Computed values

r²SCAN predicts that Zr11Pt4Zn9 in Cmmm has a mean atomic volume of 19 A^3/atom.
r2SCAN+rVV10 predicts that C11H10F3IN2O3S in P-1 has a mean atomic volume of 11 A^3/atom.
MS-B86bl gives ordered Ba0.5Sr0.5Sn0.5Ge0.5 in Amm2 a mean atomic volume of 35 A^3/atom.
r²SCAN predicts that Y6PtSe2S3 in C2/m has a mean atomic volume of 23 A^3/atom.
r2SCAN+U gives K3AgPu2O9 in P-3m1 a mean atomic volume of 15 A^3/atom.
r²SCAN gives LaMgZn2 in Fm-3m a mean atomic volume of 22 A^3/atom.
r²SCAN predicts that K2Zn7Po4 in P2/m (non-spin-polarized) has a mean atomic volume of 28 A^3/atom.
r²SCAN gives RbMoO2F3 in Imma a mean atomic volume of 17 A^3/atom.
r2SCAN0 predicts that Na2InH5 in P4/mmm has a mean atomic volume of 15 A^3/atom.
HSE03 predicts that NbCr7 in I4/mmm has a mean atomic volume of 12 A^3/atom.
r²SCAN gives PtPd3 in I4/mmm a mean atomic volume of 15 A^3/atom.
HISS gives Sr2AuO4 in I4/mmm a mean atomic volume of 14 A^3/atom.